## cubic NiPtScZn (space group F-43m, no. 216)
r2SCAN results
unit-cell volume (16 atoms): 235.7 Å³

## Sn4Se3S (space group P2/c)
r2SCAN+rVV10 results
unit cell volume: 420.3 Å³
number of formula units Z: 2
volume per atom: 26.27 Å³

## PtGe2O6 (space group P-31m)
r2SCAN results
volume of the unit cell (Z = 1): 87.12 Å³
volume per atom: 9.680 Å³

## monoclinic NSb3Sn2Zn2 (space group C2, no. 5)
r2SCAN+rVV10 results
unit cell volume (16 atoms): 406.1 Å³

## trigonal Ag7Al2 (space group P-3m1, no. 164)
PET-OMat-S (machine-learned potential) results
unit cell volume (Z = 1): 155.2 Å³

## rhombohedral CaCdO6TeZn (space group R3, no. 146)
r2SCAN results
conventional cell volume (hexagonal axes): 374.8 Å³
number of atoms in the cell: 30

## trigonal NaO6TaTe (space group P-31c, no. 163)
r2SCAN results
conventional cell volume (18 atoms): 243.2 Å³

## trigonal Al2Si2Y (space group P-3m1, no. 164)
vdW-DF-C09 results
cell volume V: 99.39 Å³
number of atoms in the cell: 5

## tetragonal B6Pu (space group P4/mmm, no. 123)
HISS results
volume of the conventional unit cell: 69.46 Å³
number of formula units Z: 1
volume per atom: 9.922 Å³

## CaHf4O9 (space group I-4)
r2SCAN results
cell volume: 331.2 Å³
number of atoms in the cell: 28
volume per atom: 11.83 Å³

## L12 GaPt3 (space group Pm-3m, no. 221)
PBE results
volume of the conventional unit cell (4 atoms): 61.22 Å³

## tetragonal AgGa2NaS4 (space group I-4, no. 82)
HSE06 results
volume of the conventional unit cell: 359.9 Å³
number of formula units Z: 2
volume per atom: 22.49 Å³

## Au
BEEF-vdW results
unit cell volume: 74.68 Å³
number of atoms in the cell: 4

## Pb2CoWO6 (space group C2/m)
r2SCAN+rVV10 results
unit cell volume (20 atoms): 251.0 Å³

## NiAs-type AuSn
vdW-DF2 results
unit-cell volume (Z = 2): 110.1 Å³

## orthorhombic BaCuP2Sr (space group Cmc21, no. 36)
PBEsol results
unit cell volume: 520.1 Å³
number of atoms in the cell: 20

## cubic Nb6RuSn (space group Pm-3, no. 200)
HSE06 results
cell volume V (8 atoms): 140.2 Å³
volume per atom: 17.52 Å³

## tetragonal GePt2Sc2Te (space group I-42d, no. 122)
r2SCAN results
unit cell volume: 493.2 Å³
number of formula units Z: 4

## cubic Fe2SiTi (space group Fm-3m, no. 225)
PBEsol results
unit cell volume: 178.0 Å³
number of formula units Z: 4

## tetragonal LaNbS4 (space group I41/a, no. 88)
PBEsol results
unit cell volume: 576.6 Å³
number of atoms in the cell: 24

## trigonal B3P2Sb (space group P3m1, no. 156)
HSE06 results
volume of the conventional unit cell (6 atoms): 81.51 Å³

## trigonal Al2IrO6 (space group P321, no. 150)
r2SCAN results
cell volume (27 atoms): 254.9 Å³

## monoclinic K2LaO4Y (space group P2/m, no. 10)
HSE06 results
volume of the unit cell (Z = 1): 138.4 Å³

## rhombohedral AlBiO3 (space group R3m, no. 160)
LDA results
unit cell volume (hexagonal axes, 15 atoms): 159.7 Å³

## orthorhombic InK3Sb2 (space group Ibam, no. 72)
r2SCAN+rVV10 results
unit-cell volume: 933.1 Å³
number of formula units Z: 4
volume per atom: 38.88 Å³

## trigonal Mg2NZr2 (space group P-3m1, no. 164)
r2SCAN results
unit cell volume (Z = 1): 95.05 Å³
volume per atom: 19.01 Å³

## trigonal Al6N3O (space group P3m1, no. 156)
r2SCAN results
unit-cell volume (Z = 2): 236.6 Å³
volume per atom: 11.83 Å³

## tetragonal Br5CsPb2
PBEsol results
unit cell volume: 1070 Å³
number of atoms in the cell: 32

## rhombohedral BeMg2Te4Zn (space group R3m, no. 160)
LDA results
unit-cell volume (hexagonal axes, Z = 3): 687.0 Å³

## tetragonal Sn3Te (space group P4/mmm, no. 123)
PET-OMat-S (machine-learned potential) results
volume of the unit cell (Z = 1): 122.4 Å³
volume per atom: 30.60 Å³

## orthorhombic HfO4W (space group Imm2, no. 44)
r2SCAN results
unit cell volume: 236.7 Å³
number of atoms in the cell: 12
volume per atom: 19.72 Å³

## monoclinic BrCeCl2 (space group Pm, no. 6)
PET-OMat-S (machine-learned potential) results
volume of the unit cell: 226.7 Å³
number of atoms in the cell: 8
volume per atom: 28.34 Å³